Simulation summary

compound & symmetry & method & absolute c-axis piezoelectric strain coefficient d$_{33}$ [pC/N] \\
\hline
Ba$_2$Zn$_5$O$_7$ (barium zinc oxide) & Cmc2$_1$ & r2SCAN, for one domain at 0 K & 71.0 \\
Ni$_2$Co(PO$_4$)$_2$ & P2$_1$ & r2SCAN+U, for one domain at 0 K & 0.0 \\
Ag$_2$MnGeS$_4$ & I$\bar{4}$ & r2SCAN, for one domain at 0 K & 0.0 \\
orthorhombic MgGeN2 & Pna21 & r2SCAN, for one domain at 0 K & 6.1 \\